Simulation summary

formula; symmetry; functional; result
ClFRb; I4/mmm, #139; PET-MAD-S 1.6 (machine-learned potential); "unit-cell volume 295.8 Å³; number of atoms in the cell 12"
barium indium oxide; C2/m, #12; r2SCAN; "unit-cell volume (Z = 2) 309.0 Å³; volume per atom 17.17 Å³"